First-principles data

compound, space group, method, density of states at the Fermi level [per eV per atom]
LuMn4Si2, P42/mnm, r²SCAN, 0.486